We ran r²SCAN+U on Ba3Cu3Sc4O12 (I4/mcm) and found that its bulk elastic modulus is 133 GPa.